Calculated properties

HfO2 (Pca21), Sc on Hf's site next to Ta on Hf's site / r2SCAN (remark: some electrons of Sc_Hf–Ta_Hf(-4) may be the host's own) / transition level (2-/4-) above Ev: 4.60 eV
strontium selenite (P2_1/m, #11), Li_i defect / r2SCAN with HSE06 band edges (remark: further charges may be stable) / donor level (1+/0) above Ev: 3.96 eV / donor ionization energy (1+/0): 1.19 eV
Hg2GeO4 (Fddd, #70), Sb_Ge defect / DD-RSH-CAM / donor level (1+/0) above Ev: 3.13 eV / donor ionization energy (1+/0): 0.04 eV
amorphous InGaZnO4, Tl_Ga defect, mean over sites / HSE06 (remark: this method failed its lab check; a learned potential made the glass) / donor level (1+/0) above Ev: 0.46 eV / donor ionization energy (1+/0): 2.23 eV
Mg2Mo3O8 (P63mc), N on O's site, site 2b at 1/3 2/3 0.82 / HSE06 / donor level (1+/0) above Ev: 0.72 eV / donor ionization energy (1+/0): 1.18 eV / acceptor ionization energy (0/1-): 1.01 eV / acceptor level (0/1-) below Ec: 0.89 eV
Bi12SnO20 (I23, #197), Sn_Bi defect / DD-RSH-CAM / transition level (1+/1-) above Ev: 2.71 eV / transition level (1+/1-) below Ec: 1.43 eV
Nb3Sb2Te5 (I-43m, #217), O_Te defect, site 12d at 0.25 0.5 0 / r2SCAN with HSE06 band edges / donor level (1+/0) above Ev: 0.42 eV / donor ionization energy (1+/0): 0.83 eV / acceptor ionization energy (0/1-): 0.85 eV / acceptor level (0/1-) below Ec: 0.40 eV / double acceptor level (1-/2-) above Ev: 1.20 eV / double acceptor level (1-/2-) below Ec: 0.05 eV
Sr3Al2P4 (C2/c), S on P's site, site 8f at 0.16 0.08 0.58 / HSE06 / donor level (1+/0) above Ev: 1.93 eV / donor ionization energy (1+/0): 0.04 eV